Calculated properties

SnPtNi6 (space group P4/mmm) was studied in PBEsol+DMFT, where its electronic specific heat coefficient equals 47.376 mJ/(mol K²).
Within PBEsol+DMFT, Pt5Ni4Cu (space group P4/mmm) is found to have an electronic specific heat coefficient of 64.64 mJ/(mol K²).